Calculated properties

GaNi₃Mn₂ (P3̄m1, #164) by r²SCAN → volume of the conventional unit cell 73.02 Å³, number of formula units Z 1, volume per atom 12.17 Å³
alpha-cobalt metal (P6₃/mmc, #194) by optB88-vdW → unit cell volume (2 atoms) 21.42 Å³, volume per atom 10.71 Å³